Crystal  Symmetry  Functional  n-type pinning energy below the CBM [eV]  EF − EV at the p-type doping limit [eV]
Ga2MgN4Sn  I-42m  the study of doping limits (r²SCAN, against HSE06's band edges)  0.24  1.48
2H-CuO2Sc  P63/mmc  the study of doping limits (r²SCAN, against HSE06's band edges)  1.77  -0.49